Calculated properties

r2SCAN+rVV10 predicts that SnO (space group Pnma) has a volume of the unit cell (8 atoms) of 153.0 Å³.
rigid-ion Morse (force field) gives rhombohedral TiSi₃O₈ (space group R3̄m) a volume of the conventional unit cell (hexagonal axes, Z = 6) of 1331 Å³ and a volume per atom of 18.48 Å³.
r²SCAN gives Co2Ni7 (space group P-31m) a unit cell volume of 94.92 Å³ and a number of atoms in the cell of 9.
r²SCAN predicts that AgVMoO5(TeO3) (space group P-1) has a cell volume V (Z = 2) of 363.4 Å³.